Formula & Theory & Binding energy [meV/Å²] & Spacing [Å] & Interface dipole [eV] \\
\hline
BN/BiOI bilayer & r²SCAN+rVV10 & 13.3 & 3.61 & -0.0996 \\
MoSe$_2$/ZrS$_2$ bilayer & r²SCAN+rVV10 & 15.53 & 3.429 & -0.096 \\
MoSe$_2$/PbFI bilayer & r²SCAN+rVV10 & 12.73 & 3.683 & 0.137 \\
CdCl$_2$/BiITe bilayer & r²SCAN+rVV10 & 9.43 & 3.58 & -0.0437 \\